## ordered Mg0.6Zn0.4Te in I-4m2, #119
PBEsol results
volume per atom: 31 Å3/atom

## Ni2Sr2Ge in C2/c, #15
r²SCAN results
volume per atom: 22 Å3/atom